DFT results

At the r2SCAN+rVV10 with HSE06 band edges level, a N_Te center in Se3TeZn4 in P-43m shows a (0/-1) charge transition level above the VBM of 0.10 eV and a (0/-1) charge transition level below the CBM of 2.03 eV.
According to r2SCAN with HSE06 band edges, a v_O center in double perovskite Ba2InNbO6 (remark: further charges may be stable) has a (-1/-2) charge transition level above the VBM of 4.74 eV.